DFT results

formula & symmetry & system & method & remark & result \\
\hline
Cd4HgSe2Te3 & R3m & at 2 GPa & Stillinger-Weber (force field) & - & volume 30.1 Å³ per atom \\
Ti$_{2}$CoPd & P4/mmm, #123 & - & DFT (r2SCAN) & - & theoretical bandgap 0.00 eV \\
SmYS$_{2}$Br$_{2}$ & Pmm2, #25 & - & r²SCAN+rVV10 shifted to the HSE06 gap & 4f levels left out & direct absorption onset at α = 1 μm⁻¹ 4.10 eV; theoretical absorption onset relative to the band gap 0.35 eV; direct absorption onset at α = 10 μm⁻¹ 4.28 eV; direct-transition absorption coefficient α(589 nm) 0.00 per μm; ideal solar cell efficiency for a 0.5 μm thick absorber with direct absorption only 0.0 % \\
Cs2AgAlAs2 & Ibam & - & hybrid DFT (HSE06) & - & theoretical lowest direct bandgap 1.65 eV; theoretical fundamental gap including spin–orbit effects 1.58 eV \\
TiNiAl$_{5}$ & P4/mmm, #123 & He interstitial & DFT (r2SCAN) & in a cell of 14 atoms & E$_{bind}$ (single He interstitial) -1.81 eV; relaxation volume Ω$_{rel}$ of an interstitial helium atom 5.0 Å3 \\
C32H24N6O2 & P-1 & - & hybrid DFT (HSE06) & - & theoretical lowest direct bandgap 3.94 eV; theoretical fundamental gap including spin–orbit effects 3.92 eV \\
Li$_{2}$FeV(PO$_{4}$)$_{2}$ & P2$_{1}$/m, #11 & - & hybrid DFT (HSE06) & - & theoretical bandgap 3.39 eV \\
MnVI$_{4}$ & P2/m, #10 & - & r²SCAN+U+rVV10 & - & per-atom electron population of the occupied Mn(3d) states 5.2; band center ε_3d − E$_{VBM}$ of occupied Mn states -4.10 eV; per-atom electron population of the occupied V(3d) states 3.7; band center ε_3d − E$_{VBM}$ of occupied V states -0.74 eV; per-atom electron population of the occupied I(5p) states 5.4; band center ε_5p − E$_{VBM}$ of occupied I states -2.34 eV \\
ScSbNi$_{2}$O$_{6}$ & R3, #146 & vanadium-on-Ni substitution (site 2 of 2), on 1 of 8 sublattice sites & DFT (r2SCAN) & - & unit-cell parameter a 5.172 Å; c-axis length 14.10 Å; ⟨d$_{NN}$⟩ (dopant site, 6-fold coordination) 2.101 Å; change in cell volume per atom 0.606 % \\
ordered Ba$_{0.5}$Ca$_{0.5}$N$_{2}$ & C2, #5 & - & DFT (r2SCAN) & - & elastic stiffness constant C$_{46}$ 7.8 GPa \\
Mg$_{2}$MoIr$_{5}$B$_{2}$ & P4/mbm, #127 & - & DFT (r2SCAN) & - & ε$_{2}$^inter(3 eV) 24; ε$_{2}$^inter(5 eV) 10 \\
K$_{2}$Mg(CO$_{3}$)$_{2}$·4H$_{2}$O & P2$_{1}$/c, #14 & electrons & HSE06 + spin-orbit coupling & - & thermoelectric power (TEP) at 300 K with doping of 1e+18 per cubic centimetre -426 μV/K; thermoelectric power (TEP) at 300 K with doping of 1e+19 per cubic centimetre -234 μV/K; thermoelectric power (TEP) at 300 K with doping of 1e+20 per cubic centimetre -80 μV/K \\